Computed values

formula & space group & case & functional & remark & result \\
\hline
amorphous SiO2/largely crystalline HfO2 stack with an Mg–V oxide layer, 75% Mg and 25% V & - & - & r2SCAN with HSE06's opening & a learned potential made the glass & calculated band gap Eg of the slab 3.383 eV \\
Ca3PbSe4 & Pm-3m & (110) surface & r2SCAN+rVV10 & - & surface energy per unit area 0.69 J m-2 \\
InGa2Sb3 & Cc & (010) facet, outermost layer InGaSb, subsurface Sb, from the bulk band edges & r2SCAN+rVV10 & - & conduction band minimum below the vacuum level 4.32 eV \\
YNi4In & F-43m & (110) facet, outermost layer 2 Ni, subsurface YNi2In and, on the other side, outermost layer YNi2In, subsurface 2 Ni & DFT-r2SCAN & - & average surface formation energy 1.76 J m-2; tensile surface stress averaged over both faces and all in-plane directions 1.6 N/m \\